Simulation summary

Compound & Symmetry & Theory & Result \\
\hline
FeCo3Ni2 & Cmmm & DFT-r2SCAN & volume of the conventional unit cell 130.4 Å³; number of formula units Z 2; volume per atom 10.87 Å³ \\
Th3Pd2Si4 & C2/m & DFT-r2SCAN & volume of the conventional unit cell (Z = 2) 379.1 Å³ \\
SnSiO4 & Pc, no. 7 & DFT-PBEsol & unit cell volume 207.4 Å³; number of formula units Z 2; volume per atom 17.29 Å³ \\
ordered Ga0.75In0.25N & Cm, no. 8 & DFT-PBEsol & unit-cell volume 197.6 Å³; number of atoms in the cell 16; volume per atom 12.35 Å³ \\
CaB2C2 & I4/mcm, no. 140 & DFT-HSE06 & cell volume (Z = 4) 211.2 Å³ \\
La4In3 & R-3 & DFT-r2SCAN & volume of the conventional unit cell (hexagonal axes) 1320 Å³; number of atoms in the cell 42 \\
As2Sb2S3Te3 & P-1 & PBE+D3(BJ) & unit-cell volume 256.3 Å³; number of formula units Z 1 \\
Pb5S4Se & R-3m & DFT-PBE & unit cell volume (hexagonal axes) 829.9 Å³; number of formula units Z 3; volume per atom 27.66 Å³ \\
CsNiCoF6 & Imma & r²SCAN+U & unit cell volume (36 atoms) 544.3 Å³; volume per atom 15.12 Å³ \\
SbB3N4 & P-4m2, no. 115 & optB86b-vdW & volume of the unit cell 66.48 Å³; number of atoms in the cell 8 \\
La2GaSi & P21/m, no. 11 & DFT-r2SCAN & volume of the unit cell (8 atoms) 215.7 Å³; volume per atom 26.96 Å³ \\
SrMg2Au2Al2 & R-3m, no. 166 & rMS-RPBEl & volume of the unit cell (hexagonal axes) 482.1 Å³; number of atoms in the cell 21 \\
Ta15Co & Cmmm, no. 65 & DFT-r2SCAN & volume of the conventional unit cell (Z = 2) 560.8 Å³ \\
InScPt2Ga2 & P-3m1, no. 164 & PET-MAD-S 1.6 (machine-learned potential) & volume of the unit cell (6 atoms) 103.6 Å³ \\
Tl2NiNp3O12 & C2/m & DFT-r2SCAN & conventional cell volume (Z = 2) 618.1 Å³ \\
rutile niobium dioxide & - & DFT-PBE & unit-cell volume (Z = 2) 71.77 Å³ \\